First-principles data

La10ThCoNiSb11 (space group P1), double counting: fixed, bands: r2scan, kelvin: 600
functional: r²SCAN+DMFT at 600 K with a fixed double counting
percentage of magnetic-ion-derived states at the poorer edge of the DMFT gap Eg, reported as 0 if Eg is zero or set by a wide band: 0.00 %

Co5NiPt2 (space group P4/mmm), double counting: fixed, bands: r2scan, kelvin: 600
functional: r²SCAN+DMFT at 600 K with a fixed double counting
percentage of magnetic-ion-derived states at the poorer edge of the DMFT gap Eg, reported as 0 if Eg is zero or set by a wide band: 0.00 %

CrNbC (space group P4/nmm), double counting: fixed, bands: pbesol, kelvin: 600
functional: PBEsol+DMFT at 600 K with a fixed double counting
percentage of magnetic-ion-derived states at the poorer edge of the DMFT gap Eg, reported as 0 if Eg is zero or set by a wide band: 0.00 %

CuCo8Zr3 (space group R3m)
functional: PBEsol+DMFT at 600 K with a fixed double counting
percentage of magnetic-ion-derived states at the poorer edge of the DMFT gap Eg, reported as 0 if Eg is zero or set by a wide band: 0.00 %

Pd11Ni2Sr5 (space group R-3m), u: 5.1, double counting: fixed, bands: r2scan, kelvin: 600
functional: r²SCAN+DMFT at 600 K with U = 5.1 eV and a fixed double counting
percentage of magnetic-ion-derived states at the poorer edge of the DMFT gap Eg, reported as 0 if Eg is zero or set by a wide band: 0.00 %

AgLi2SiO4 (space group C2/c), double counting: following, kelvin: 600
functional: r²SCAN+DMFT at 600 K
percentage of magnetic-ion-derived states at the poorer edge of the DMFT gap Eg, reported as 0 if Eg is zero or set by a wide band: 37 %

RuCdBa2O6 (space group C2/m)
functional: PBEsol+DMFT at 600 K
percentage of magnetic-ion-derived states at the poorer edge of the DMFT gap Eg, reported as 0 if Eg is zero or set by a wide band: 0.00 %